Ca₇NbSi₂N₉ (space group P2₁/m, #11) by DFT-r2SCAN (remark: without LO-TO splitting) -> maximum zone-center phonon frequency (no LO-TO splitting) 899 cm-1
TaFeOsAl (space group F4̄3m, #216) by r2SCAN shifted to the HSE06 gap -> n∞ 4.57, high-frequency dielectric constant ε∞ 20.8, refractive index n (λ = 589 nm) 5.80, direct optical absorption onset E_onset at 1 μm⁻¹ 1.50 eV, computed blueshift of the absorption onset from the bandgap 0.32 eV, direct optical absorption onset E_onset at 10 μm⁻¹ 1.94 eV
RbHg₂InCl₈ (space group P1̄, #2) by r2SCAN+rVV10 -> E_above_hull 58 meV per atom, E_coh per atom 2.55 eV/atom, mass per unit volume 4.33 g/cm^3, formation energy E_f calculated with spin–orbit coupling (SOC) -1.258 eV/atom
Y₂Ir₉B₆ (space group P6/mmm, #191) by DFT-r2SCAN -> plasma energy 4.15 eV, square root of the mean-square Fermi velocity 6.46 ×10⁵ m/s, ρ0 × λ 20.8 ×10⁻¹⁶ Ω m², min. plasma freq. 4.14 eV, highest plasma frequency ωp in any direction 4.16 eV, ρλ along the most favorable axis 20.0 ×10⁻¹⁶ Ω m²
Sc2Pd2Ga (space group Immm) by DFT-r2SCAN -> computed band gap 0.00 eV
ordered AgInTe₁.₅S₀.₅ (space group C2, #5) by r2SCAN+rVV10 -> C46 -0.3 GPa
ZnTa2N4 (space group Fd-3m), (100) surface, ending in half a plane of Zn over 2 N, from the bulk band edges by DFT-HSE06 -> E_vac − E_VBM 5.78 eV
CsK2InBr6 (space group R3) by DFT-HSE06 -> computed band gap 4.10 eV
Fr₂RbYbF₆ (space group Fm3̄m, #225) by r2SCAN shifted to the HSE06 gap -> direct optical absorption onset E_onset at 10 μm⁻¹ 10.22 eV, direct optical absorption coefficient α at λ = 589 nm 0.00 per μm, ideal solar conversion efficiency of a 0.5 micron thick PV cell without phonon-assisted absorption 0.0 %
perovskite samarium scandate, absolute temperature 300 K by DFT-r2SCAN -> median phonon MFP for thermal transport 64 nm, κ-weighted median phonon speed 3.2 km s⁻¹, median relaxation time τ of the heat carriers 16 ps
Sr₂Te₂S₅ (space group P1̄, #2) by r2SCAN+rVV10 -> C44 14.5 GPa, C55 14.9 GPa, C66 23.1 GPa, C14 4.3 GPa, C15 10.7 GPa, C16 -2.6 GPa
NaSc(TeO₃)₂ (space group R3, #146) by HSE06+D3 -> computed band gap 4.45 eV
BaAu₂SiTe₃Se (space group P1, #1), -1.6% axial strain in the [100] direction by DFT-PBEsol -> V/N 29.6 Å3/atom
Hf₄FeRu₃ (space group Pmmm, #47) by DFT-r2SCAN -> average Bader volume of Hf 13.1 Å3, average Bader volume of Fe 17.0 Å3, average Bader volume of Ru 21.0 Å3
Ag₃BSe₄ (space group Pmn2₁, #31) by DFT-r2SCAN -> number of 4d electrons per silver atom in filled states 9.7, mean energy of the filled silver 4d states measured from the Fermi level -3.84 eV, number of 2p electrons per boron atom in filled states 2.3, number of 4p electrons per selenium atom in filled states 4.5, mean energy of the filled selenium 4p states measured from the Fermi level -2.92 eV
MgIrPtIn (space group F4̄3m, #216) by DFT-r2SCAN -> Fermi-level density of states g(EF) in the presence of SOC 0.46 per eV per atom